Simulation summary

Within r²SCAN, Cl2Hf2N (#166) is found to have an average plasma frequency parallel to the layers calculated with r2SCAN of 5.54 eV.